Formula & Symmetry & Method & Imaginary part of the film's refractive index at 193 nm & Film refractive index at 193 nm \\
\hline
WV₄Ta₂Ti₃O₂₀ & #8 & r2SCAN+U with the gap of HSE06, with independent particles & 1.10 & 2.43 \\
GaIn₄N₅ & #33 & r2SCAN with the gap of HSE06, with independent particles & 1.21 & 2.26 \\